DFT results

tetragonal Ta<sub>2</sub>MoIr [P4/mmm]; r²SCAN; density of states at the Fermi energy including spin-orbit interaction 0.52 per eV per atom
monoclinic Ca<sub>2</sub>AlMoO<sub>6</sub> [P2<sub>1</sub>/c]; r²SCAN+U; modulus of the aluminum nuclear quadrupole coupling e²Qq/h 5.43 MHz; highest NQR transition frequency for Al 1.61 MHz; electric field gradient V<sub>zz</sub> at Mo 8.09 ×10²¹ V/m²; EFG asymmetry parameter η at the Mo site 0.20; modulus of the molybdenum nuclear quadrupole coupling e²Qq/h 4.31 MHz; highest NQR transition frequency for Mo 1.28 MHz
Hf<sub>0.86</sub>Ti<sub>0.14</sub>O<sub>x</sub> glass; r²SCAN+rVV10 (remark: a learned potential made the glass); mass density ρ<sub>m</sub> 8.900 g cm⁻³; Young modulus 159.741 GPa; average cation coordination number 6.390; average nearest-neighbor bond length 2.086 Å; energy of formation -3.682 eV per atom
Ba2CeCu2Se5 [C2/m]; r²SCAN + SOC; valence-band spin splitting 0.00 meV; spin-splitting coefficient α<sub>VB</sub> 0.00 eV Å; magnitude of the conduction-band spin splitting 0.00 meV; k-linear conduction-band spin-splitting coefficient 0.00 eV Å